DFT results

crystal  symmetry  case  theory  electronic specific-heat coefficient γ [mJ/(mol K²)]  expt.
CrCo3  Pm-3m  -  PBEsol+DMFT  19.912  -
(101)-oriented Au2Ti surface  I4/mmm, #139  film thickness 9.5 Å  PBEsol+DMFT  20.601  -
In2Co  -  (101)-oriented slab, with a thickness of about 8 Å  PBEsol+DMFT  12.222  -
AgRhMg4  P4/mmm, #123  -  PBEsol+DMFT  4.392  -
Ru2TaSb  P4/mmm, #123  at the lattice parameters of HfRu2Sb  PBEsol+DMFT  12.068  -
Mo2Ca2NO5  P4/mmm, #123  at the lattice parameters of Sr2Mo2NO5  PBEsol+DMFT  8.52  -
Ni2Fe3Mn2  I4mm, #107  -3% (110) biaxial strain  PBEsol+DMFT  57.204  -
face-centered cubic V  -  -  PBEsol+DMFT  5.370  V (Im-3m): Sommerfeld coefficient 9.26 mJ/(mol K²) (low-temperature calorimetry)
MoW4Ta  P-3m1, #164  -  PBEsol+DMFT  5.616  -
VSeS  Pm, #6  -  PBEsol+DMFT  12.198  -
Nb2BAs  P63/mmc, #194  -  PBEsol+DMFT  3.128  -
HfZrNiCo  F-43m  -  PBEsol+DMFT  11.708  -
RuPt5  Cmmm, #65  -  PBEsol+DMFT  27.444  -
Sn2CuAuPd  P3m1, #156  -  PBEsol+DMFT  3.905  -
Al5Ni2Co2Ru  R3m, #160  -  PBEsol+DMFT  32.61  -
Ga2Ni2PtIrTi2  P-4m2, #115  at the lattice parameters of Ti2IrPtNi2Al2  PBEsol+DMFT  19.624  -
ZnRh2Ru  P4/mmm, #123  -  PBEsol+DMFT  6.760  -
NiCuYP2  I-4m2, #119  at the lattice parameters of CaCuNiP2  PBEsol+DMFT  6.145  -
(110)-oriented AlMn2Mo surface  P4/mmm, #123  film thickness 8.3 Å  PBEsol+DMFT  48.92  -
In6Co  P4/mmm, #123  -  PBEsol+DMFT  13.153  -
VHfSe2S2  P-3m1, #164  (2,2) superlattice  PBEsol+DMFT  45.972  -
Pt2TiLaGe2  P-3m1, #164  at the lattice parameters of LaScPt2Ge2  PBEsol+DMFT  9.570  -
VMoCr2N4  P-6m2, #187  ε_biax = -2.25% in the (0001) plane, all other strains zero  PBEsol+DMFT  12.472  -
ZnCo4Hf5  P4/mmm, #123  -  PBEsol+DMFT  39.94  -